We ran r2SCAN meta-GGA on Cr4GeS8 (F-43m) and found that its total magnetic moment per atom is 0.00 Bohr magnetons per atom.

When MoIr3Al2 (P4/mmm) is calculated with PET-MAD-S 1.6 (machine-learned potential), the B_0 is 224 GPa.

We ran LAK on CoNi5S8 (F-43m) and found that its DOS within ~0.4 eV of E_F is 0.516 states/eV per atom.

We ran r²SCAN+rVV10 with HSE06 band edges on the W2C(101) (Pbcn)/La2O2S(0001) (P-3m1) contact (remark: this method failed a lab check: a barrier's change between two metals on one substrate) and found that its electron barrier height is 1.03 eV and its hole barrier height is 3.05 eV.